Calculated properties

Within DFT (PBEsol), Cd1 Mg1 Te2 in #115 is found to have a mean Grüneisen parameter at 300 K of 0.414, a heat capacity at constant pressure at 300 K of 95.80 J/(mol K) and an entropy at 298.15 K of 172.80 J/(mol K).